Calculated properties

We ran HSE on Mg5Ca3Si8O24 (P1, triclinic) and found that its calculated energy gap including spin-orbit interaction is 6.77 eV.
When Ra2YPtO6 (Fm-3m) is calculated with r²SCAN, the calculated energy gap including spin-orbit interaction is 0.00 eV.
We ran r²SCAN on Au2PtBa3 (Cmmm, orthorhombic) and found that its calculated energy gap including spin-orbit interaction is 0.00 eV.
When AgFe4Hf (F-43m, cubic) is calculated with r²SCAN, the calculated energy gap including spin-orbit interaction is 0.00 eV.
When Ga14ZnGeN16 (P-4m2, tetragonal) is calculated with HSEsol, the calculated energy gap including spin-orbit interaction is 1.81 eV and the mass density is 6.22 g/cm3.
When Au5As (P4/mmm) is calculated with HSE, the calculated energy gap including spin-orbit interaction is 0.00 eV.
We ran HSE on Mg2Rh5Si2Sb (P4/mbm) and found that its calculated energy gap including spin-orbit interaction is 0.00 eV.
When Pt9Ti2Sb (P4/mmm, tetragonal) is calculated with r²SCAN, the calculated energy gap including spin-orbit interaction is 0.00 eV.
When ZnPt5Ti4 (P4/mmm, tetragonal) is calculated with r²SCAN, the calculated energy gap including spin-orbit interaction is 0.00 eV.
When La4PdSn (P21/m) is calculated with r²SCAN, the calculated energy gap including spin-orbit interaction is 0.00 eV.
We ran r²SCAN on CuPt2Rh3 (C2/m, monoclinic) and found that its calculated energy gap including spin-orbit interaction is 0.00 eV.
When Ba11Cd8Bi14 (C2/m) is calculated with HSE, the calculated energy gap including spin-orbit interaction is 0.00 eV.